[the RPA on the rivals' mixture (on r2SCAN's orbitals)] CaCuBi (F-43m): energy above the rivals' mixture by the RPA = -5 meV per atom
[the RPA on the rivals' mixture (on r2SCAN's orbitals)] MgBeSi2As4 (I-42m): energy above the rivals' mixture by the RPA = 68 meV per atom